DFT results

Q: What does r²SCAN+rVV10 give for Ag2PtCl6 (silver hexachloroplatinate) [R-3]?
A: The density is 5.20 g/cm^3, the E_compound − E_competing phases is -64 meV per atom and the atomisation energy per atom is 2.98 eV atom⁻¹.

Q: What does r²SCAN+rVV10 give for NaSbO2 (sodium antimonite) [C2/c]?
A: The density is 4.92 g/cm^3, the E_compound − E_competing phases is 16 meV per atom and the atomisation energy per atom is 4.06 eV atom⁻¹.

Task: estimate the r2SCAN result for ThBi [Pm-3m].
Answer: density 11.85 g/cm^3, E_compound − E_competing phases 87 meV per atom, atomisation energy per atom 4.77 eV atom⁻¹ and density of states at the Fermi energy 0.52 per eV per atom

Q: What does r²SCAN+U give for NiFeO2 (nickel iron oxide) [I41/amd]?
A: The density is 6.26 g/cm^3 and the E_compound − E_competing phases is 76 meV per atom.

Task: estimate the PBE result for Cs2Te [P4/nmm].
Answer: density 3.90 g/cm^3, E_compound − E_competing phases 48 meV per atom and atomisation energy per atom 2.28 eV atom⁻¹
Experimentally, Cs2Te (Pnma) has a density of 4.3 g/cm³ (pycnometric).

Task: estimate the r2SCAN result for GdPd [Pm-3m].
Answer: density 9.98 g/cm^3, atomisation energy per atom 4.86 eV atom⁻¹ and density of states at the Fermi energy 0.63 per eV per atom

Q: What does r2SCAN give for KCo2ScS4 [P-3m1]?
A: The density is 3.32 g/cm^3, the E_compound − E_competing phases is 60 meV per atom and the atomisation energy per atom is 4.48 eV atom⁻¹.

Task: estimate the rev-vdW-DF2 result for PbI2 (lead iodide) [P4/nmm].
Answer: density 6.64 g/cm^3 and E_compound − E_competing phases 136 meV per atom
In the lab, PbI2 (P-3m1) shows a density of 6.12 g/cm³.

Q: What does r2SCAN give for LuNi2Si2 [P4/nmm] (no spin)?
A: The density is 8.19 g/cm^3, the atomisation energy per atom is 5.44 eV atom⁻¹ and the density of states at the Fermi energy is 0.471 per eV per atom.

Task: estimate the r2SCAN result for LaSiH [Cmcm].
Answer: density 5.12 g/cm^3, E_compound − E_competing phases -79 meV per atom, atomisation energy per atom 4.46 eV atom⁻¹ and density of states at the Fermi energy 0.15 per eV per atom

Q: What does r²SCAN+U give for ZnSb2O4 [P42/mbc] (no spin)?
A: The density is 5.69 g/cm^3.

Task: estimate the r2SCAN result for BiInIr2S6 [R3] (no spin).
Answer: density 7.25 g/cm^3 and atomisation energy per atom 4.14 eV atom⁻¹

Task: estimate the r2SCAN result for Li3CuI4 (lithium copper iodide) [P-43m].
Answer: density 3.92 g/cm^3, E_compound − E_competing phases 18 meV per atom and atomisation energy per atom 2.79 eV atom⁻¹

Q: What does r2SCAN give for intermetallic Li2Mg2AuCd5 [R-3m]?
A: The density is 7.15 g/cm^3, the E_compound − E_competing phases is 37 meV per atom, the atomisation energy per atom is 1.79 eV atom⁻¹ and the density of states at the Fermi energy is 0.27 per eV per atom.

Q: What does r2SCAN give for Na2FeS2O8 [C2/c]?
A: The density is 3.12 g/cm^3, the E_compound − E_competing phases is 33 meV per atom and the atomisation energy per atom is 4.46 eV atom⁻¹.

Task: estimate the PBE result for UAuSi (uranium gold silicide) [P63/mmc].
Answer: density 12.30 g/cm^3, atomisation energy per atom 4.87 eV atom⁻¹ and density of states at the Fermi energy 1.86 per eV per atom